Calculated properties

Ho5SiSe5 in C2/m, (20-1) surface by r²SCAN => surface energy per unit area 0.66 J m-2